{"compound": "monoclinic Pu2AcNa3S6", "space_group": "C2/m, no. 12", "method": "r2SCAN shifted to the HSE06 gap", "refractive index in the long-wavelength limit": 2.14, "high-frequency dielectric constant ε∞": 4.60, "refractive index n (λ = 589 nm)": 2.23, "birefringence in the long-wavelength limit": 0.179, "birefringence Δn at 589 nm": 0.231, "Abbe number": 14}
{"compound": "tetragonal TiErGe", "space_group": "P4/nmm, no. 129", "method": "r2SCAN meta-GGA", "net non-4f magnetic moment [μB per formula unit]": 0.50, "magnetisation excluding the 4f contribution [T]": 0.095, "degree of spin polarisation at the Fermi energy in per cent (4f moments omitted)": -33}
{"compound": "orthorhombic AlAu4Pd", "space_group": "Amm2, no. 38", "method": "DFT (PBEsol)", "ΘD (elastic) [K]": 183.3}
{"compound": "ScAlO3 perovskite", "space_group": "Pnma", "method": "r2SCAN meta-GGA", "bulk modulus K [GPa]": 228, "observed": "bulk modulus = 232 GPa (orthorhombic perovskite, 298 K)"}
{"compound": "monoclinic NpTl3Cs2O6", "space_group": "C2/m, no. 12", "method": "r2SCAN shifted to the HSE06 gap", "computed absorption edge offset above Eg [eV]": 0.86, "direct absorption edge (α = 10 μm⁻¹) [eV]": 4.10, "direct-transition absorption coefficient α(589 nm) [per μm]": 0.00, "ideal solar cell efficiency for a 0.5 μm thick absorber with direct absorption only [%]": 2.8}
{"compound": "trigonal Y3GeS2", "space_group": "P-3m1, no. 164", "method": "r2SCAN meta-GGA", "Y-4d N(EF) per eV per Y atom": 0.43, "Ge-4s N(EF) per eV per Ge atom": 0.004, "Ge-4p N(EF) per eV per Ge atom": 0.18, "S-3p N(EF) per eV per S atom": 0.069}
{"compound": "orthorhombic Mg4CdSeTe4", "space_group": "Imm2, no. 44", "method": "DFT (PBEsol)", "bulk modulus K [GPa]": 39}
{"compound": "orthorhombic AlMgCsF6", "space_group": "Imma, no. 74", "method": "DD-r2SCANH with spin-orbit coupling", "bandgap difference (lowest direct − fundamental, DD-r2SCANH) [eV]": 0.09}
{"compound": "orthorhombic PaAgFrS3", "space_group": "Cmcm, no. 63", "method": "r2SCAN+rVV10", "effective mass of electrons [mₑ]": 8.00}
{"compound": "monoclinic Be2MgS3", "space_group": "Cc, no. 9", "method": "r2SCAN meta-GGA", "electron Fröhlich parameter αe": 0.772, "electron polaron stabilization energy [meV]": 52, "conduction-band polaron mass [mₑ]": 0.46, "valence-band Fröhlich constant": 1.27, "E_bind of the hole polaron [meV]": 86, "mean polar LO phonon energy [meV]": 67}
{"compound": "Na2TiOS2", "space_group": "P21/c", "method": "r2SCAN meta-GGA", "∂Eg/∂p [meV/GPa]": 12.2, "computed volume deformation potential of the band gap aV [eV]": -0.38, "computed aV (lowest direct gap) [eV]": -0.34, "bulk modulus −V(∂P/∂V) [GPa]": 30.7}
{"compound": "tetragonal PtCu", "space_group": "P4/nmm, no. 129", "method": "RPA@PBEsol", "remark": "doubtful: it includes the strain energy of another functional's geometry", "formation energy from the elements [eV/atom]": -0.08}
{"compound": "LaSc2MgPt2", "space_group": "P-3m1", "method": "r2SCAN meta-GGA", "number of electrons in occupied 5d states per La atom": 2.4, "occupied La 5d band centre relative to EF [eV]": -1.88, "number of electrons in occupied 4f states per La atom": 0.1, "occupied La 4f band centre relative to EF [eV]": -1.83, "number of electrons in occupied 3d states per Sc atom": 1.9, "occupied Sc 3d band centre relative to EF [eV]": -2.14}
{"compound": "C20H18N4NiO6", "space_group": "P-1", "method": "r2SCAN+rVV10", "effective mass of electrons [mₑ]": 13.00}
{"compound": "cadmium(10-10)/LaAsTe(001) interface", "method": "r2SCAN+rVV10", "remark": "this method failed a lab check: work of separation", "work of interfacial separation [J/m²]": 0.822}
{"compound": "trigonal CoRh", "space_group": "P-3m1, no. 164", "system": "(10-10)-oriented surface, film thickness 4.5 Å", "method": "HSE06 hybrid DFT", "computed band-gap energy [eV]": 0.00}